Simulation summary

When MnAlSi (P4/nmm, #129) is calculated with phonons alone in PBEsol, with the spins held in order, at 300 K, the phonon-limited resistivity at 300 K is 35.09 μΩ cm and the phonon-limited mean free path of electrons at 300 K is 9.1 nm.

When YMg$_{2}$In$_{3}$ (P4/mmm, #123) (spin-orbit: if heavy) is calculated with phonons alone in r²SCAN, at 300 K, the phonon-limited resistivity at 300 K is 14.93 μΩ cm and the mean free path of electrons at 300 K in r2SCAN, with any correction for spin-orbit coupling is 12.7 nm.